Calculated properties

Cs2Rb2KCuSb2 [R-3m] by HSE => volume 41.8 Å³ per atom
AlAsO4 [I-4] by r²SCAN (remark: signs depend on the cell's orientation) => piezoelectric stress coefficient (e14) 0.06 C/m², piezoelectric stress coefficient (e15) -0.08 C/m², piezoelectric stress coefficient (e31) -0.15 C/m², piezoelectric stress coefficient (e36) 0.26 C/m²
Zn2As2O7 [C2/c] by r²SCAN => computed least direct gap 2.78 eV
AlN [R3m], T = 600 K by r²SCAN => lattice thermal conductivity (a) 98 W/(m K), lattice thermal conductivity (b) 98 W/(m K), lattice thermal conductivity (c) 74 W/(m K)
Fe3Co [P4/nmm] by r²SCAN => colour CIELAB (L*) 77, colour CIELAB (a*) 2, colour CIELAB (b*) 1, colour CIELAB (C*) 2
Sc2GaSb [Cmcm] by r²SCAN => bulk modulus 71 GPa
HgCdTe2 (100) [zincblende (110)]/Sr2ZnN2 (001) interface by r2SCAN+rVV10 => work of separation 0.56 J/m², shortest distance across 2.18 Å, interface dipole 2.19 eV
Ti3Pt4Bi2Sb2 [I-42m], at 300 K by r²SCAN => lattice thermal conductivity within one 100 nm grain (a) 4.4 W/(m K), lattice thermal conductivity within one 100 nm grain (b) 4.4 W/(m K), lattice thermal conductivity within one 100 nm grain (c) 3.7 W/(m K)